compound & symmetry & case & functional & remark & highest phonon wavenumber at q = 0 (without LO–TO splitting) [1/cm] \\
\hline
tetragonal BaCu9Si4 & I4/mcm & - & DFT (r2SCAN) & without LO-TO splitting & 342 \\
ilmenite-type NaNbO3 & R-3 & (0001)-plane biaxial strain: -1% & DFT (r2SCAN) & without LO-TO splitting & 804 \\
orthorhombic Pb3Se4Sn & Cmmm & - & DFT (r2SCAN) & without LO-TO splitting & 149 \\
tetragonal Al2YZn2 & I4/mmm & - & DFT (PBEsol) & without LO-TO splitting & 305 \\
monoclinic BiGe2Hg2P3 & C2 & - & PET-MAD-S 1.6 (machine-learned potential) & without LO-TO splitting & 342 \\
orthorhombic InTi2 & Cmcm & ε_biax = -2.25% in the (001) plane, all other strains zero & DFT (r2SCAN) & without LO-TO splitting & 298 \\
monoclinic GdH8N4Rb & C2/c & - & DFT (r2SCAN) & has imaginary modes; without LO-TO splitting & 3498 \\
cubic perovskite Cl3CsSn & - & - & DFT (PBEsol) & without LO-TO splitting & 81 \\
anti-CdI2-type OTi2 & P-3m1 & +3% shear deformation between [11-20] and [1-100] & BEEF-vdW & without LO-TO splitting & 478 \\
orthorhombic Cu3Ru5 & Amm2 & - & MACE-MPA-0 (machine-learned potential) & without LO-TO splitting & 211 \\
ZnGeAsP & I212121 & - & DFT (r2SCAN) & without LO-TO splitting & 361 \\
orthorhombic AlN7Sc6 & Immm & - & PET-OMAD-S (machine-learned potential) & without LO-TO splitting & 695 \\
W2MoS4Te2 & Cm & - & PET-MAD-S 1.6+D3(BJ) (machine-learned potential) & without LO-TO splitting & 407 \\
trigonal NiO6SSr & P312 & - & DFT (PBEsol) & without LO-TO splitting & 756 \\
triclinic O12Sc4Ti3 & P1 & - & DFT (r2SCAN) & without LO-TO splitting & 774 \\
TeSe2 & C2/m & -1% uniaxial strain along [001] & optB88-vdW & without LO-TO splitting & 182 \\
cubic antiperovskite Ba3OSn & - & - & r²SCAN+rVV10 & has imaginary modes; without LO-TO splitting & 176 \\
trigonal BFO4S & P3 & - & DFT (r2SCAN) & without LO-TO splitting & 1409 \\
tetragonal LaPt2ScZn & I-4m2 & ε_biax = +3% in the (001) plane, all other strains zero & PET-OMAD-S (machine-learned potential) & without LO-TO splitting & 218 \\
cubic Co7Ir & Fm-3m & - & DFT (r2SCAN) & without LO-TO splitting & 277 \\
monoclinic Ca2Ga4LaSi4Y & C2/m & - & MACE-MPA-0 (machine-learned potential) & without LO-TO splitting & 330 \\
HfPt2Ga & P63/mmc & +0.75% biaxial strain in the (11-20) plane & hybrid DFT (HSE06) & without LO-TO splitting & 227 \\
tetragonal Al2RhTi & P4mm & - & DFT (r2SCAN) & without LO-TO splitting & 349 \\
monoclinic Ba2F8Sc & C2/m & - & DFT (r2SCAN) & has imaginary modes; without LO-TO splitting & 508 \\